Simulation summary

BaCaCuAl (space group R3m), on the lattice of BaCaCuGa | r2SCAN+rVV10 | density of states within about 0.2 eV of the Fermi level: 0.817 states/eV per atom | mean Fermi velocity: 3.290 10⁵ m/s
molybdenum mononitride (space group P6<sub>3</sub>/mmc), at 4.5 GPa | DFT-HSE06 | density of states within about 0.2 eV of the Fermi level: 0.272 states/eV per atom
Hf<sub>4</sub>Mo intermetallic (space group R-3m) | DFT-r2SCAN | density of states within about 0.2 eV of the Fermi level: 0.780 states/eV per atom | shear modulus (Hill average): 52.51 GPa | Young's modulus (Hill average): 138.4 GPa | elastic constant C11: 196.2 GPa | elastic constant C12: 85.16 GPa | elastic constant C13: 83.82 GPa
vanadium ditelluride (space group P-3m1) | r2SCAN+D3(BJ) | density of states within about 0.2 eV of the Fermi level: 0.735 states/eV per atom | mean Fermi velocity: 2.439 10⁵ m/s | spin polarisation near the Fermi level: 74.13 % | largest spin moment on one atom: 1.614 μB
tantalum germanide (Ta<sub>8</sub>Ge) (space group I4/mmm), lattice parameters set to Ta<sub>8</sub>Sn values | DFT-PBEsol | density of states within about 0.2 eV of the Fermi level: 1.009 states/eV per atom
RuNi<sub>4</sub>Ga<sub>5</sub> intermetallic (space group P4/mmm), (110)-oriented surface, 6.2 Å thick film | r2SCAN+rVV10 | density of states within about 0.2 eV of the Fermi level: 0.545 states/eV per atom
EuNi2Sb2 (space group I4/mmm) | DFT-HSE06 | density of states within about 0.2 eV of the Fermi level: 0.332 states/eV per atom | spin polarisation near the Fermi level: 1.97 % | largest spin moment on one atom: 6.686 μB
vanadium monosulfide (space group P-6m2) | DFT (LDA) | density of states within about 0.2 eV of the Fermi level: 0.703 states/eV per atom | mean Fermi velocity: 3.683 10⁵ m/s
yttrium palladium silicide (YPd<sub>2</sub>Si<sub>2</sub>) (space group I4/mmm), (100)-oriented surface, 8.2 Å thick film | r2SCAN+SOC (remark: doubtful) | density of states within about 0.2 eV of the Fermi level: 0.538 states/eV per atom
V<sub>5</sub>Mo<sub>4</sub> intermetallic (space group P-3m1) | DFT-PBEsol | density of states within about 0.2 eV of the Fermi level: 0.828 states/eV per atom | shear modulus (Hill average): 63.99 GPa | Young's modulus (Hill average): 176.0 GPa | elastic constant C11: 313.6 GPa | elastic constant C12: 188.2 GPa | elastic constant C13: 198.7 GPa
hafnium zirconium nitride (HfZr<sub>4</sub>N<sub>5</sub>) (space group I4/mmm), biaxially strained by +1.2% in the (001) plane | DFT-r2SCAN | density of states within about 0.2 eV of the Fermi level: 0.329 states/eV per atom | energy relative to the unstrained cell: 5.999 meV/atom | mean in-plane stress, positive in tension: 6.670 GPa
VCrNi<sub>8</sub> intermetallic (space group P4/m) | DFT (LDA) (remark: doubtful: the average over energy may be far from the value at the Fermi level itself, and can even change the other way) | density of states within about 0.2 eV of the Fermi level: 1.239 states/eV per atom
tin platinum germanide (SnPtGe) (space group F-43m) | DFT-HSE06 | density of states within about 0.2 eV of the Fermi level: 0.289 states/eV per atom | mean Fermi velocity: 10.24 10⁵ m/s
Cd5Se3Te2 (space group R-3m) | DFT-r2SCAN | density of states within about 0.2 eV of the Fermi level: 0.198 states/eV per atom
mercury cadmium sulfide (Hg<sub>3</sub>Cd<sub>2</sub>S<sub>5</sub>) (space group R-3m) | DFT-r2SCAN (remark: doubtful) | density of states within about 0.2 eV of the Fermi level: 0.311 states/eV per atom
Zr<sub>4</sub>MgSiC<sub>2</sub> (space group P-6m2) | SCAN+rVV10 | density of states within about 0.2 eV of the Fermi level: 0.522 states/eV per atom
TaRhCoCu intermetallic (space group F-43m) | DFT-PBEsol | density of states within about 0.2 eV of the Fermi level: 0.296 states/eV per atom | mean Fermi velocity: 4.128 10⁵ m/s | shear modulus (Hill average): 48.17 GPa | Young's modulus (Hill average): 135.7 GPa | elastic constant C11: 257.0 GPa | elastic constant C12: 240.5 GPa
Ta<sub>3</sub>Ni intermetallic (space group Pm-3n), lattice parameters set to Ta<sub>3</sub>Pd values | DFT-PBEsol | density of states within about 0.2 eV of the Fermi level: 1.031 states/eV per atom | shear modulus (Hill average): 87.94 GPa | Young's modulus (Hill average): 225.2 GPa | elastic constant C11: 354.7 GPa | elastic constant C12: 79.04 GPa | elastic constant C44: 64.58 GPa
In3IrAu2 (space group P4/mmm), on the lattice of Mg3IrAu2 | DFT-HSE06 | density of states within about 0.2 eV of the Fermi level: 0.348 states/eV per atom
lanthanum gallium silicide (LaGa<sub>2</sub>Si<sub>2</sub>) (space group P-3m1), lattice parameters set to LaAl<sub>2</sub>Si<sub>2</sub> values | BEEF-vdW | density of states within about 0.2 eV of the Fermi level: 0.480 states/eV per atom
CaMgIn intermetallic (space group P4/nmm) | DFT-r2SCAN | density of states within about 0.2 eV of the Fermi level: 0.413 states/eV per atom
magnesium rhodium boride (MgRh<sub>2</sub>B<sub>2</sub>) (space group I4/mmm) | DFT-PBEsol | density of states within about 0.2 eV of the Fermi level: 0.141 states/eV per atom | shear modulus (Hill average): 94.44 GPa | Young's modulus (Hill average): 246.1 GPa | elastic constant C11: 324.9 GPa | elastic constant C12: 197.4 GPa | elastic constant C13: 144.2 GPa
HfMoS<sub>3</sub>Te (space group P3m1), +1.6% biaxial strain parallel to (0001), zero out-of-plane strain | rVV10 | density of states within about 0.2 eV of the Fermi level: 0.374 states/eV per atom | energy relative to the unstrained cell: 6.797 meV/atom | mean in-plane stress, positive in tension: 2.955 GPa
copper germanide (Cu<sub>5</sub>Ge) (space group R32), +1.5% strain applied along the [11-20] axis | MS2 | density of states within about 0.2 eV of the Fermi level: 0.281 states/eV per atom